First-principles data

When hexagonal CaCdSn intermetallic (#189) is calculated with DFT-r2SCAN (remark: metallic, and in good metals electrons carry most of the heat), the Pugh ratio (K/G) is 1.52, the longitudinal wave speed cL is 3.99 km s⁻¹, the shear sound velocity is 2.36 km s⁻¹, the average sound velocity is 2.61 km s⁻¹, the TD is 261 K and the minimum lattice thermal conductivity is 0.55 W m⁻¹ K⁻¹.
When monoclinic AgSnSbSe₃ (#11) is calculated with r²SCAN+rVV10, the Pugh ratio (K/G) is 1.89, the longitudinal wave speed cL is 2.80 km s⁻¹, the shear sound velocity is 1.56 km s⁻¹, the average sound velocity is 1.74 km s⁻¹, the TD is 175 K and the minimum lattice thermal conductivity is 0.38 W m⁻¹ K⁻¹.
When cubic perovskite cesium lead bromide is calculated with r²SCAN+rVV10, the Pugh ratio (K/G) is 2.32, the longitudinal wave speed cL is 2.75 km s⁻¹, the shear sound velocity is 1.44 km s⁻¹, the average sound velocity is 1.61 km s⁻¹, the TD is 139 K and the minimum lattice thermal conductivity is 0.26 W m⁻¹ K⁻¹.
When orthorhombic Ca₂InAl intermetallic (#38) is calculated with DFT-r2SCAN (remark: metallic, and in good metals electrons carry most of the heat), the Pugh ratio (K/G) is 1.43, the longitudinal wave speed cL is 4.64 km s⁻¹, the shear sound velocity is 2.80 km s⁻¹, the average sound velocity is 3.09 km s⁻¹, the TD is 301 K and the minimum lattice thermal conductivity is 0.61 W m⁻¹ K⁻¹.
We ran DFT-r2SCAN on orthorhombic Pt₅Zn₂Si (platinum zinc silicide) (#55) (remark: metallic, and in good metals electrons carry most of the heat) and found that its Pugh ratio (K/G) is 3.08, its longitudinal wave speed cL is 4.36 km s⁻¹, its shear sound velocity is 2.08 km s⁻¹, its average sound velocity is 2.34 km s⁻¹, its TD is 286 K and its minimum lattice thermal conductivity is 0.80 W m⁻¹ K⁻¹.
We ran DFT-r2SCAN on Rh2GeSb (P21/m) (remark: metallic, and in good metals electrons carry most of the heat) and found that its Pugh ratio (K/G) is 2.15, its longitudinal wave speed cL is 5.16 km s⁻¹, its shear sound velocity is 2.76 km s⁻¹, its average sound velocity is 3.09 km s⁻¹, its TD is 358 K and its minimum lattice thermal conductivity is 0.90 W m⁻¹ K⁻¹.
We ran r²SCAN+rVV10 on trigonal Ni₂SnTe₃ (nickel tin telluride) (#164) (remark: metallic, and in good metals electrons carry most of the heat) and found that its Pugh ratio (K/G) is 2.17, its longitudinal wave speed cL is 3.35 km s⁻¹, its shear sound velocity is 1.79 km s⁻¹, its average sound velocity is 2.00 km s⁻¹, its TD is 211 K and its minimum lattice thermal conductivity is 0.49 W m⁻¹ K⁻¹.
When Ti8C3As2N3 (P-3m1) is calculated with DFT-r2SCAN (remark: metallic, and in good metals electrons carry most of the heat), the Pugh ratio (K/G) is 1.60, the longitudinal wave speed cL is 8.58 km s⁻¹, the shear sound velocity is 5.01 km s⁻¹, the average sound velocity is 5.56 km s⁻¹, the TD is 736 K and the minimum lattice thermal conductivity is 2.0 W m⁻¹ K⁻¹.
We ran DFT-r2SCAN on trigonal Mg₆AgZn₂ intermetallic (#164) (remark: metallic, and in good metals electrons carry most of the heat) and found that its Pugh ratio (K/G) is 2.89, its longitudinal wave speed cL is 4.50 km s⁻¹, its shear sound velocity is 2.19 km s⁻¹, its average sound velocity is 2.46 km s⁻¹, its TD is 274 K and its minimum lattice thermal conductivity is 0.69 W m⁻¹ K⁻¹.
We ran DFT-r2SCAN on cubic MgRuRhSb (magnesium ruthenium rhodium antimonide) (#216) (remark: metallic, and in good metals electrons carry most of the heat) and found that its Pugh ratio (K/G) is 2.07, its longitudinal wave speed cL is 5.53 km s⁻¹, its shear sound velocity is 3.00 km s⁻¹, its average sound velocity is 3.35 km s⁻¹, its TD is 400 K and its minimum lattice thermal conductivity is 1.0 W m⁻¹ K⁻¹.
We ran DFT-r2SCAN on Mn2PdN (R-3m) (remark: metallic, and in good metals electrons carry most of the heat) and found that its Pugh ratio (K/G) is 1.97, its longitudinal wave speed cL is 5.49 km s⁻¹, its shear sound velocity is 3.02 km s⁻¹, its average sound velocity is 3.37 km s⁻¹, its TD is 435 K and its minimum lattice thermal conductivity is 1.2 W m⁻¹ K⁻¹.
When tetragonal VPt₄ intermetallic (#87) is calculated with DFT-r2SCAN (remark: metallic, and in good metals electrons carry most of the heat), the Pugh ratio (K/G) is 2.53, the longitudinal wave speed cL is 4.50 km s⁻¹, the shear sound velocity is 2.29 km s⁻¹, the average sound velocity is 2.57 km s⁻¹, the TD is 311 K and the minimum lattice thermal conductivity is 0.84 W m⁻¹ K⁻¹.
We ran r²SCAN+rVV10 on triclinic C₁₂H₂₄MgO₂ (#2) and found that its Pugh ratio (K/G) is 2.22, its longitudinal wave speed cL is 4.10 km s⁻¹, its shear sound velocity is 2.17 km s⁻¹, its average sound velocity is 2.43 km s⁻¹, its TD is 366 K and its minimum lattice thermal conductivity is 1.2 W m⁻¹ K⁻¹.
When monoclinic BaScBi₂ intermetallic (#12) is calculated with r²SCAN+rVV10 (remark: metallic, and in good metals electrons carry most of the heat), the Pugh ratio (K/G) is 2.04, the longitudinal wave speed cL is 3.02 km s⁻¹, the shear sound velocity is 1.64 km s⁻¹, the average sound velocity is 1.83 km s⁻¹, the TD is 166 K and the minimum lattice thermal conductivity is 0.32 W m⁻¹ K⁻¹.
We ran DFT-r2SCAN on NaErSe2 (R-3m) and found that its Pugh ratio (K/G) is 1.48, its longitudinal wave speed cL is 3.79 km s⁻¹, its shear sound velocity is 2.26 km s⁻¹, its average sound velocity is 2.50 km s⁻¹, its TD is 255 K and its minimum lattice thermal conductivity is 0.54 W m⁻¹ K⁻¹.
We ran DFT-r2SCAN on Sr2MgZn2 (Immm) (remark: metallic, and in good metals electrons carry most of the heat) and found that its Pugh ratio (K/G) is 1.96, its longitudinal wave speed cL is 3.65 km s⁻¹, its shear sound velocity is 2.01 km s⁻¹, its average sound velocity is 2.24 km s⁻¹, its TD is 218 K and its minimum lattice thermal conductivity is 0.45 W m⁻¹ K⁻¹.
When NaScF4 (P31) is calculated with DFT-r2SCAN, the Pugh ratio (K/G) is 1.90, the longitudinal wave speed cL is 5.90 km s⁻¹, the shear sound velocity is 3.28 km s⁻¹, the average sound velocity is 3.65 km s⁻¹, the TD is 470 K and the minimum lattice thermal conductivity is 1.3 W m⁻¹ K⁻¹.
When cubic Ba₂YTiO₆ (barium yttrium titanium oxide) (#225) is calculated with DFT-r2SCAN (remark: metallic, and in good metals electrons carry most of the heat), the Pugh ratio (K/G) is 1.94, the longitudinal wave speed cL is 6.41 km s⁻¹, the shear sound velocity is 3.54 km s⁻¹, the average sound velocity is 3.95 km s⁻¹, the TD is 479 K and the minimum lattice thermal conductivity is 1.2 W m⁻¹ K⁻¹.
When monoclinic Zn₂NiF₆ (zinc nickel fluoride) (#12) is calculated with r²SCAN+U, the Pugh ratio (K/G) is 3.69, the longitudinal wave speed cL is 4.96 km s⁻¹, the shear sound velocity is 2.21 km s⁻¹, the average sound velocity is 2.50 km s⁻¹, the TD is 325 K and the minimum lattice thermal conductivity is 1.0 W m⁻¹ K⁻¹.
When BaAl2Ge2O8 (C2/c) is calculated with DFT-r2SCAN, the Pugh ratio (K/G) is 2.55, the longitudinal wave speed cL is 5.58 km s⁻¹, the shear sound velocity is 2.83 km s⁻¹, the average sound velocity is 3.17 km s⁻¹, the TD is 381 K and the minimum lattice thermal conductivity is 1.0 W m⁻¹ K⁻¹.
We ran r²SCAN+rVV10 on monoclinic C₄H₇LiO₂ (#14) and found that its Pugh ratio (K/G) is 2.02, its longitudinal wave speed cL is 4.17 km s⁻¹, its shear sound velocity is 2.28 km s⁻¹, its average sound velocity is 2.54 km s⁻¹, its TD is 368 K and its minimum lattice thermal conductivity is 1.1 W m⁻¹ K⁻¹.
We ran DFT-r2SCAN on rhombohedral Ba₂CaGa₂ intermetallic (#166) (remark: metallic, and in good metals electrons carry most of the heat) and found that its Pugh ratio (K/G) is 2.11, its longitudinal wave speed cL is 2.86 km s⁻¹, its shear sound velocity is 1.54 km s⁻¹, its average sound velocity is 1.72 km s⁻¹, its TD is 158 K and its minimum lattice thermal conductivity is 0.31 W m⁻¹ K⁻¹.
When triclinic Ti₄Ta₂Mo intermetallic (#2) is calculated with DFT-r2SCAN (remark: metallic, and in good metals electrons carry most of the heat), the Pugh ratio (K/G) is 4.38, the longitudinal wave speed cL is 4.63 km s⁻¹, the shear sound velocity is 1.94 km s⁻¹, the average sound velocity is 2.19 km s⁻¹, the TD is 253 K and the minimum lattice thermal conductivity is 0.71 W m⁻¹ K⁻¹.
We ran DFT-r2SCAN on La4Pt3Cu (Pm) (remark: metallic, and in good metals electrons carry most of the heat) and found that its Pugh ratio (K/G) is 4.00, its longitudinal wave speed cL is 3.24 km s⁻¹, its shear sound velocity is 1.40 km s⁻¹, its average sound velocity is 1.59 km s⁻¹, its TD is 161 K and its minimum lattice thermal conductivity is 0.39 W m⁻¹ K⁻¹.
When hexagonal NaHg₂ intermetallic (#191) is calculated with DFT-r2SCAN (remark: metallic, and in good metals electrons carry most of the heat), the Pugh ratio (K/G) is 2.49, the longitudinal wave speed cL is 2.15 km s⁻¹, the shear sound velocity is 1.10 km s⁻¹, the average sound velocity is 1.23 km s⁻¹, the TD is 126 K and the minimum lattice thermal conductivity is 0.29 W m⁻¹ K⁻¹.
When trigonal SrMgAg₂Al₂ intermetallic (#164) is calculated with DFT-r2SCAN (remark: metallic, and in good metals electrons carry most of the heat), the Pugh ratio (K/G) is 1.68, the longitudinal wave speed cL is 4.63 km s⁻¹, the shear sound velocity is 2.67 km s⁻¹, the average sound velocity is 2.96 km s⁻¹, the TD is 312 K and the minimum lattice thermal conductivity is 0.70 W m⁻¹ K⁻¹.
We ran DFT-r2SCAN on tetragonal CrPt₆Al intermetallic (#123) (remark: metallic, and in good metals electrons carry most of the heat) and found that its Pugh ratio (K/G) is 2.69, its longitudinal wave speed cL is 4.53 km s⁻¹, its shear sound velocity is 2.26 km s⁻¹, its average sound velocity is 2.54 km s⁻¹, its TD is 308 K and its minimum lattice thermal conductivity is 0.84 W m⁻¹ K⁻¹.
We ran DFT-r2SCAN on tetragonal Pd₉InSb₂ (palladium indium antimonide) (#123) (remark: metallic, and in good metals electrons carry most of the heat) and found that its Pugh ratio (K/G) is 3.02, its longitudinal wave speed cL is 4.54 km s⁻¹, its shear sound velocity is 2.18 km s⁻¹, its average sound velocity is 2.45 km s⁻¹, its TD is 289 K and its minimum lattice thermal conductivity is 0.78 W m⁻¹ K⁻¹.
We ran r²SCAN+rVV10 on Ag2HgSiTeS3 (Cm) and found that its Pugh ratio (K/G) is 3.26, its longitudinal wave speed cL is 3.49 km s⁻¹, its shear sound velocity is 1.63 km s⁻¹, its average sound velocity is 1.83 km s⁻¹, its TD is 190 K and its minimum lattice thermal conductivity is 0.45 W m⁻¹ K⁻¹.
We ran DFT-r2SCAN on cubic Sr₃CaO₄ (strontium calcium oxide) (#221) and found that its Pugh ratio (K/G) is 1.54, its longitudinal wave speed cL is 6.28 km s⁻¹, its shear sound velocity is 3.70 km s⁻¹, its average sound velocity is 4.10 km s⁻¹, its TD is 481 K and its minimum lattice thermal conductivity is 1.2 W m⁻¹ K⁻¹.
We ran r²SCAN+rVV10 on rhombohedral Y₄P₃ (yttrium phosphide) (#166) (remark: metallic, and in good metals electrons carry most of the heat) and found that its Pugh ratio (K/G) is 1.63, its longitudinal wave speed cL is 5.46 km s⁻¹, its shear sound velocity is 3.17 km s⁻¹, its average sound velocity is 3.52 km s⁻¹, its TD is 359 K and its minimum lattice thermal conductivity is 0.77 W m⁻¹ K⁻¹.
When Sc4CNSe2 (P2/m) is calculated with DFT-r2SCAN (remark: metallic, and in good metals electrons carry most of the heat), the Pugh ratio (K/G) is 1.42, the longitudinal wave speed cL is 7.23 km s⁻¹, the shear sound velocity is 4.36 km s⁻¹, the average sound velocity is 4.82 km s⁻¹, the TD is 571 K and the minimum lattice thermal conductivity is 1.4 W m⁻¹ K⁻¹.